First-principles data

r2SCAN+rVV10 predicts that holmium arsenide (100) grown on Ru5Si3(010) has a work of interfacial separation of 2.37 J m-2, a closest atomic contact across the interface of 2.39 Å and a ΔΦ (HoAs relative to Ru5Si3) of -0.58 eV.
r2SCAN+rVV10 gives BaNbO3(100) grown on indium monoselenide (0001) (P-6m2) (remark: this method failed a lab check: work of separation) a work of interfacial separation of 0.874 J m-2.
r2SCAN+rVV10 predicts that lithium(100) grown on lanthanum hexaboride (111) has a work of interfacial separation of 1.47 J m-2, a closest atomic contact across the interface of 2.13 Å and a ΔΦ (Li relative to LaB6) of -0.930 eV.
r2SCAN+rVV10 predicts that platinum(111) grown on YRh2(111) has a work of interfacial separation of 4.67 J m-2, a closest atomic contact across the interface of 2.65 Å and a ΔΦ (Pt relative to YRh2) of 2.18 eV.
r2SCAN+rVV10 gives aluminum(111) grown on lutetium stannate (110) (remark: this method failed a lab check: work of separation) a work of interfacial separation of 1.26 J m-2.
r2SCAN+rVV10 predicts that Fd-3m Y2Ti2O7(110) on P4mm BaTiO3(110) has a work of interfacial separation of 1.30 J m-2, a closest atomic contact across the interface of 1.77 Å and an interface dipole potential of -0.06 eV.
r2SCAN+rVV10 gives Pm-3m YAg(110) on P21/c As2S3(010) (remark: this method failed a lab check: work of separation) a work of interfacial separation of 2.87 J m-2.
r2SCAN+rVV10 predicts that strontium oxide (100) grown on scandium tantalate (110) has a work of interfacial separation of 0.924 J m-2, a closest atomic contact across the interface of 1.92 Å and an interface dipole potential of -1.38 eV.
r2SCAN+rVV10 predicts that barium orthostannate (001) grown on c-BN(100) has a work of interfacial separation of 1.34 J m-2, a closest atomic contact across the interface of 1.39 Å and an interface dipole potential of -3.66 eV.
r2SCAN+rVV10 gives PrMg(110) grown on cadmium oxide (100) (remark: this method failed a lab check: work of separation) a work of interfacial separation of 2.92 J m-2.
r2SCAN+rVV10 gives zirconium monogermanide (010) grown on titanium monosilicide (110) a work of interfacial separation of 2.32 J m-2, a closest atomic contact across the interface of 2.41 Å and a ΔΦ (ZrGe relative to TiSi) of -0.55 eV.
r2SCAN+rVV10 predicts that F-43m AlSb(110) on P3221 SiO2(01-11) has a work of interfacial separation of 0.70 J m-2, a closest atomic contact across the interface of 1.74 Å and an interface dipole potential of -0.37 eV.
r2SCAN+rVV10 predicts that P6222 TaGe2(0001) on P63/mmc BaAgSb(0001) (remark: this method failed a lab check: work of separation) has a work of interfacial separation of 0.78 J m-2.
r2SCAN+rVV10 predicts that sodium(110) grown on HfSiS(001) has a work of interfacial separation of 0.830 J m-2, a closest atomic contact across the interface of 2.87 Å and a ΔΦ (Na relative to HfSiS) of -1.81 eV.
r2SCAN+rVV10 predicts that chromium(110) grown on tungsten carbide (10-10) has a work of interfacial separation of 5.77 J m-2, a closest atomic contact across the interface of 1.89 Å and a ΔΦ (Cr relative to WC) of -0.742 eV.
r2SCAN+rVV10 gives ruthenium(10-10) grown on InGaO3(0001) (remark: this method failed a lab check: work of separation) a work of interfacial separation of 1.68 J m-2.
r2SCAN+rVV10 predicts that aluminum phosphide (110) grown on strontium titanate (100), lattice match 4 has a work of interfacial separation of 1.21 J m-2, a closest atomic contact across the interface of 1.76 Å and an interface dipole potential of 1.59 eV.
r2SCAN+rVV10 gives calcium molybdate (001) grown on K2HgO2(001) a work of interfacial separation of 0.521 J m-2, a closest atomic contact across the interface of 2.47 Å and an interface dipole potential of 3.05 eV.
r2SCAN+rVV10 predicts that P-3m1 PtSe2(0001) on F-43m GaN(110), fit 2 (remark: this method failed a lab check: work of separation) has a work of interfacial separation of 0.522 J m-2.
r2SCAN+rVV10 predicts that tantalum diboride (0001) grown on tin monoxide (001) (remark: this method failed a lab check: work of separation) has a work of interfacial separation of 1.79 J m-2.
r2SCAN+rVV10 gives F-43m GaAs(110) on P-4m2 AlInAs2(100) [zincblende (110)], fit 3 a work of separation (WoS) of 1.01 J m-2, a minimum atom–atom separation across the interface of 2.46 Å and an interface dipole energy of 0.03 eV.
r2SCAN+rVV10 predicts that I-42d AgInTe2(001) on Pn-3m Ag2O(100) has a work of interfacial separation of 1.30 J m-2, a closest atomic contact across the interface of 2.04 Å and an interface dipole potential of -0.53 eV.
r2SCAN+rVV10 gives strontium zinc oxide (001) grown on zinc tin arsenide (101) a work of interfacial separation of 1.04 J m-2, a closest atomic contact across the interface of 1.96 Å and an interface dipole potential of -1.23 eV.
r2SCAN+rVV10 predicts that NdSF(001) grown on lanthanum disilicate (001) has a work of interfacial separation of 0.792 J m-2, a closest atomic contact across the interface of 2.28 Å and an interface dipole potential of -0.0611 eV.